Simulation summary

Formula  Space group  System  Theory  Remark  Result
CoAg  No. 166  spins alternating (0001) planes  PBEsol  -  volume 13.7 Å³/atom
Ru2PdPt3  P4/mmm  -  r²SCAN  -  mean spins with what they induce (Ru) 0.84 μB
Zn3Ga  I4/mmm  -  HSE06  -  density of states within about 0.2 eV of the Fermi level 0.251 states/eV per atom; mean Fermi velocity 16.26 10⁵ m/s
Cu2CdSiSeS3  No. 8  Cr at the Cu position  r²SCAN with HSE06 band edges  further charges may be stable  emission width at 300 K (electron capture at charge +1) 0.23 eV
BaVO3(IO3)  P1  -  r²SCAN  -  energy above hull 63 meV/atom; cohesive energy 4.71 eV/atom; density 4.76 g/cm³; formation energy with spin-orbit coupling -1.921 eV/atom
SrH(OH)  P4/nmm  -  r²SCAN  -  energy of formation -1.49 eV/atom
V3SiGe5  No. 5  -  PET-OMat-S (machine-learned potential)  -  energy of formation -0.19 eV/atom
AgCuSbTe3  No. 11  Mössbauer signal from 121Sb nuclei  r²SCAN+rVV10  -  isomer shift against InSb (Sb) -4.53 mm/s; quadrupole coupling (Sb) 4.14 mm/s; field gradient Vzz (Sb) -9.44 ×10²¹ V/m²; field gradient's asymmetry (Sb) 0.13